Computed values

formula & space group & case & method & remark & result \\
\hline
Fe2WP12 & Pbcn & dilute Zr impurity & r2SCAN meta-GGA & it replaces W; with a chemical potential of -1.56 eV for the replaced atom & heat of solution from its element -2.55 eV \\
CuMnSr4O6 & C2/m & - & PBEsol+SOC & - & magnetic moment 0.33 μB per atom \\
ThRb2Br4Cl2 & C2/m & - & r²SCAN+rVV10 & - & band centre from the valence band top (filled shells, Br 4p) -0.99 eV; electrons per atom (filled shells, Cl 3p) 5.5; band centre from the valence band top (filled shells, Cl 3p) -1.54 eV \\
LaBaH2OF & P4/nmm & K-on-Ba substitution (K_Ba) & the study of a defect (r²SCAN+rVV10, against HSE06's band edges) & - & dopant's formation energy in mid-gap 1.63 eV \\
CrNaAsO & Pmma & - & r2SCAN meta-GGA & - & resistivity times mean free path along worst axis 156 ×10⁻¹⁶ Ω m²; spin polarisation of current 40 % \\
Al2AsS4 & P4/nnc & - & r2SCAN meta-GGA & - & volume 22.4 Å³ per atom \\
K4AgU3S8 & R-3m & - & r²SCAN+rVV10 & - & states at the Fermi level per eV per atom of its element (Ag 4d) 0.007; states at the Fermi level per eV per atom of its element (U 6d) 0.18; states at the Fermi level per eV per atom of its element (U 5f) 0.94; states at the Fermi level per eV per atom of its element (S 3p) 0.045 \\
Au2Li & Fd-3m & - & r2SCAN meta-GGA & - & formation energy -0.35 eV per atom \\
Al5In2As6Sb & R3m & - & DFT (PBEsol) & - & lowest optical phonon at the zone centre (negative if imaginary) 25.66 cm⁻¹ \\
AlAu2Mg3Y3 & P-62m & - & r2SCAN meta-GGA & - & shear modulus 24.8 GPa; Young's modulus 66.7 GPa; Poisson ratio 0.34; density 6.09 g/cm³; hydrostatic bulk modulus 70.7 GPa; universal anisotropy index 5.1 \\
SiP (silicon phosphide) & R-3m & at 1.5 GPa & PBEsol+D3(BJ) & - & lowest optical phonon at the zone centre (negative if imaginary) 101.2 cm⁻¹ \\
Cr3(PO4)2 (chromous phosphate) & P-1 & - & HSE06 hybrid DFT & - & sizes of the largest moments within atomic spheres (Cr) 3.12 μB \\
Ga2SSe2 & I41md & Ge-on-Ga substitution (Ge_Ga), 1 in 12 & HLE16 & - & largest spin moment on one atom 0.191 μB \\
AlN (0001)A [P63mc]/Sc2O2S (0001) [P63/mmc] interface & - & - & r²SCAN+rVV10 with HSE06 band edges & - & valence offset (film less substrate) -1.50 eV; conduction offset (film less substrate) 0.904 eV \\
IrAsSe & Pca21 & holes & HSE06 + SOC & - & Seebeck coefficient at 600 K (doping 1e+18 per cm³) 692 μV/K; Seebeck coefficient at 600 K (doping 1e+19 per cm³) 494 μV/K; Seebeck coefficient at 600 K (doping 1e+20 per cm³) 299 μV/K; Seebeck coefficient at 600 K (doping 1e+21 per cm³) 124 μV/K \\
HgPrRbTe3 & Cmcm & - & r²SCAN+rVV10 shifted to the HSE06 gap & 4f levels left out & computed onset above band gap 0.20 eV; onset of direct absorption at 10 per μm 2.42 eV; direct absorption at 589 nm 3.7 per μm; efficiency of an ideal solar cell 0.5 μm thick by direct absorption 24.8 % \\
CaAgScS3 & P21/m & - & r2SCAN meta-GGA & - & mean Bader basin volume (Ag) 17.6 Å³; mean Bader basin volume (Ca) 13.7 Å³; mean Bader basin volume (Sc) 10.3 Å³; mean Bader basin volume (S) 27.2 Å³ \\
CoFe4V & P3m1 & - & r2SCAN meta-GGA & - & shear modulus 106 GPa; Young's modulus 262 GPa \\
Mg2Cs3Cl7 & I4/mmm & - & r²SCAN+rVV10 & - & electron mass (in the ab plane) 0.41 m_e; electron mass (along c) 0.61 m_e \\
Y4Cu2ZnAl & R-3m & - & r2SCAN meta-GGA & - & resistivity times mean free path along worst axis 18.9 ×10⁻¹⁶ Ω m² \\
amorphous In0.9P0.1O1.6 on Si & - & - & dielectric-dependent PBE0 & a learned potential made the glass; this method failed its lab check & computed insulator gap 2.995 eV \\
InCuSiTe4(001) surface & I-4 & outermost layer Si, subsurface 2 Te and, on the other side, outermost layer 2 Te, subsurface CuIn & r²SCAN+rVV10 & - & mean surface energy 0.56 J/m²; filled surface states above valence top 0.29 eV; empty surface states below conduction bottom 0.32 eV; mean tensile surface stress averaged over directions 0.8 N/m \\
Ge (germanium) & - & Al at a substitutional site paired with the F interstitial (Al_Ge–F_i) & r2SCAN meta-GGA & - & transition level above valence band (0/-2) 0.35 eV \\
HgCdO2 & C2/m & neutral O vacancy, O-rich & r2SCAN meta-GGA & - & formation energy 1.82 eV \\
AlZn4Cu3 & C2/m & - & r2SCAN meta-GGA & - & mean Bader basin volume (Cu) 14.3 Å³; mean Bader basin volume (Zn) 13.0 Å³; mean Bader basin volume (Al) 8.4 Å³ \\
V2W3Mo2 & C2/m & - & r2SCAN meta-GGA & - & states at the Fermi level per eV per atom of its element (V 3d) 0.57; states at the Fermi level per eV per atom of its element (W 5d) 0.29; states at the Fermi level per eV per atom of its element (Mo 4d) 0.30 \\
PbICl & Pnma & - & r²SCAN+rVV10 & - & energy above hull 0.0 meV/atom; cohesive energy 3.06 eV/atom; density 6.79 g/cm³; formation energy with spin-orbit coupling -1.000 eV/atom \\
PdRuZrSc & F-43m & - & r2SCAN meta-GGA & - & plasma frequency 5.33 eV; rms Fermi velocity 5.28 ×10⁵ m/s; resistivity times mean free path 9.55 ×10⁻¹⁶ Ω m² \\
LaEuTe2 & R-3m & - & r²SCAN+rVV10 & - & electrons per atom (filled shells, Te 5s) 1.6; band centre from the Fermi level (filled shells, Te 5s) -12.18 eV; electrons per atom (filled shells, Te 5p) 4.4; band centre from the Fermi level (filled shells, Te 5p) -3.86 eV \\
R-3m AgScO2(11-20) on C2/m ZnV2O6(201) & - & - & r²SCAN+rVV10 with HSE06 band edges & - & valence offset (film less substrate) 2.18 eV; conduction offset (film less substrate) 2.12 eV \\
O0.5714Al0.2857Mg0.1429 glass & - & Rh-on-Mg substitution (Rh_Mg), mean over sites & HSE06 hybrid DFT & this method missed its lab check; a learned potential made the glass & vertical level above valence band (charge +2 to +1) 1.89 eV; vertical level below conduction band (charge +2 to +1) 3.29 eV; vertical level above valence band (charge +1 to 0) 4.30 eV; vertical level below conduction band (charge +1 to 0) 0.87 eV; vertical level above valence band (charge 0 to +1) 0.70 eV; vertical level below conduction band (charge 0 to +1) 4.47 eV \\
BaMg2Bi2 & P-3m1 & C on Bi's site, in the growth that favours it most & r²SCAN+rVV10 with HSE06 band edges & - & formation energy with Fermi level at valence band top (charge 0) 3.07 eV; formation energy with Fermi level at valence band top (charge -1) 3.09 eV \\